With WC, we obtain for zinc blende BeSe (+0.5% biaxial strain in the (001) plane) a theoretical band gap of 3.73 eV. When unstrained BeSe (F-43m) is measured, the band gap is 4.2 eV.
Calculations on C14H12BrNO2 (space group Pc) with r2SCAN+rVV10 yield a field gradient Vzz (N) of -7.35 ×10²¹ V/m², a field gradient's asymmetry (N) of 0.08, a quadrupole coupling size (N) of 3.63 MHz, a highest NQR line (N) of 2.80 MHz, a field gradient Vzz (Br) of 73.4 ×10²¹ V/m² and a field gradient's asymmetry (Br) of 0.09.